First-principles data

Calculations on CrB-type vanadium monoboride with r2SCAN yield a unit cell volume (8 atoms) of 71.92 Å³ and a volume per atom of 8.990 Å³.
Calculations on Co₄Cu₃ (space group #139) with EAM (force field) yield a unit cell volume of 160.3 Å³ and a number of atoms in the cell of 14.
Calculations on GaIr₂W (space group #123) with vdW-DF-cx yield a unit cell volume of 58.00 Å³ and a number of formula units Z of 1.
With PBE0, we obtain for wolframite indium orthoniobate a unit cell volume (Z = 2) of 144.1 Å³.
Calculations on potassium aurate(III) (space group #63) with PBE yield a unit cell volume (Z = 4) of 329.8 Å³.
With r2SCAN+rVV10, we obtain for AlBeLiO₄Zn (space group #82) a unit cell volume (16 atoms) of 149.6 Å³.
With r2SCAN, we obtain for CaB2O4 (space group Pbcn) a unit cell volume (Z = 4) of 307.4 Å³ and a volume per atom of 10.98 Å³.
Calculations on BiCaCsF₆ (space group #74) with r2SCAN yield a unit cell volume (Z = 4) of 829.1 Å³.
Calculations on BaCuSnS4 (space group I4mm) with revPBE yield a unit cell volume (Z = 2) of 359.4 Å³.
With OFR2, we obtain for IrMo₄Pt₃ (space group #38) a unit cell volume (Z = 2) of 237.8 Å³.
With HSE06, we obtain for FrRbCu2Te2 (space group Cm) a unit cell volume of 426.7 Å³ and a number of atoms in the cell of 12.
Calculations on tetragonal zirconium oxide with PET-OMat-S (machine-learned potential) yield a unit cell volume (6 atoms) of 69.35 Å³.